Simulation summary

Mg6WO8 [Cmmm]
functional: r2SCAN with independent particles and G0W0's gap, at 589 nm
birefringence at 589 nm, if that lies below the direct gap: 0.363
refractive index at 589 nm, if that lies below the direct gap: 1.94